DFT results

Calculations on diamond cubic Sn with DFT (PBEsol) yield a unit cell volume of 279.8 Å³, a number of atoms in the cell of 8 and a volume per atom of 34.98 Å³. Calculations on cubic K2BaAs6 (Pa-3) with HSE06 hybrid DFT yield a unit-cell volume of 1129 Å³ and a number of atoms in the cell of 36.